Calculated properties

tetragonal niobium iridium antimonide Nb4Ir5Sb5 (I-4), 121Sb Mössbauer spectrum
functional: DFT-r2SCAN
average isomer shift relative to InSb: 2.33 mm/s

antifluorite potassium hexabromorhenate (Fm-3m)
functional: r²SCAN+rVV10
remark: has imaginary modes
lowest phonon frequency ω_min (imaginary shown as negative): -27 cm^-1
ω_max: 240 cm^-1
zone-center wavenumber νLO of the highest longitudinal mode: 235 cm^-1

monoclinic Mg16AuAl12 intermetallic (Cm)
functional: DFT-r2SCAN
plasma energy ħω_p: 3.99 eV
RMS Fermi velocity: 6.11 ×10⁵ m/s
ρ·λ: 20.5 ×10⁻¹⁶ Ω m²
minimum plasma frequency: 3.96 eV
highest plasma frequency ωp in any direction: 4.02 eV
resistivity–mean free path product along the best axis: 20.3 ×10⁻¹⁶ Ω m²

hexagonal Ti2PtPdGa2 intermetallic (P-6m2), at 4 GPa
functional: WC
density of electronic states g(E) within roughly 0.2 eV on either side of the Fermi level: 0.611 states/eV per atom

KC3O4N3 (C2/m)
functional: r²SCAN with spin–orbit coupling
remark: The undoped crystal's own electrons and holes change the coefficient by 10 μV/K or more up to 10¹⁸ per cm³ at 900 K, and the second set's often at heavier doping and lower temperature too. Those values hang on the gap, and on giving electrons and holes the same relaxation time. r2SCAN usually makes a gap too narrow. HSE06 gives these bands a gap of 1.61 eV
carrier concentration n = p in the undoped material at 600 K: 3.9e+15 per cm³
carrier concentration n = p in the undoped material at 900 K: 2.9e+17 per cm³

tetragonal magnesium cadmium zinc telluride MgCdZn2Te4 (I-42m), electrons
functional: r²SCAN with spin–orbit coupling
(S²σ/τ)_max at T = 300 K: 3.4 ×10¹⁰ W/(m K² s)
(S²σ/τ)_max at T = 600 K: 13 ×10¹⁰ W/(m K² s)
(S²σ/τ)_max at T = 900 K: 28 ×10¹⁰ W/(m K² s)

rhombohedral Ba2SrZn2Ga2 intermetallic (R-3m)
functional: r²SCAN+rVV10
monolayer strain on release from the crystal: -0.3 %
bulk interlayer spacing: 12.46 Å
shortest interlayer contact: 4.80 Å

triclinic C16H14F3N3O3 (P-1)
functional: r²SCAN+rVV10
N 2p orbital occupancy per atom: 3.1
centre of gravity of the occupied N 2p states with respect to the top of the valence band: -5.77 eV
F 2p orbital occupancy per atom: 5.0
centre of gravity of the occupied F 2p states with respect to the top of the valence band: -6.60 eV